DFT results

C18H10ClN3O3 [P-1] | r2SCAN+rVV10 | valence-band separation E_v1 − E_v2: 0.22 eV
monoclinic Sc2NiPtSb2 [Pm, no. 6] | DFT (r2SCAN) | valence-band separation E_v1 − E_v2: 0.00 eV
monoclinic C4H10N2 [P2_1/c, no. 14] | r2SCAN+rVV10 | valence-band separation E_v1 − E_v2: 0.00 eV
K2WO4 [C2/m] | DFT (r2SCAN) | valence-band separation E_v1 − E_v2: 0.11 eV
orthorhombic C14H9CuN6S [Ama2, no. 40] | r2SCAN+rVV10 | valence-band separation E_v1 − E_v2: 0.00 eV
orthorhombic Fr3IF2 [Immm, no. 71] | r2SCAN+rVV10 | valence-band separation E_v1 − E_v2: 0.02 eV
C5H8N4O3 [P21] | r2SCAN+rVV10 | valence-band separation E_v1 − E_v2: 0.00 eV
hexagonal Te [P6_3mc, no. 186] | r2SCAN+rVV10 | valence-band separation E_v1 − E_v2: 0.56 eV
orthorhombic TbWB4 [Pbam, no. 55] | DFT (r2SCAN) | valence-band separation E_v1 − E_v2: 0.00 eV
monoclinic BaBi2B4O10 [P2_1/c, no. 14] | DFT (r2SCAN) | valence-band separation E_v1 − E_v2: 0.00 eV
Cs2CaCl4 [I4/mmm] | r2SCAN+rVV10 | valence-band separation E_v1 − E_v2: 0.00 eV
HfAs2O7 [C2/c] | DFT (r2SCAN) | valence-band separation E_v1 − E_v2: 0.00 eV